{"compound": "amorphous Sc2O3", "system": "interstitial N, mean over sites", "method": "DFT (r2SCAN)", "remark": "the same calculation in HSE06 failed its lab check; a learned potential made the glass", "charge-state transition level (0/+) referenced to the VBM [eV]": 1.64, "charge-state transition level (-/0) referenced to the VBM [eV]": 1.87, "charge-state transition level (2-/-) referenced to the VBM [eV]": 2.43, "charge-state transition level (3-/2-) referenced to the VBM [eV]": 1.94, "charge-state transition level (-/+) referenced to the VBM [eV]": 1.76, "charge-state transition level (2-/0) referenced to the VBM [eV]": 2.15}
{"compound": "GaN(000-1) covered by CoSi", "method": "DFT (r2SCAN)", "specific interface energy γi [J/m²]": 1.82}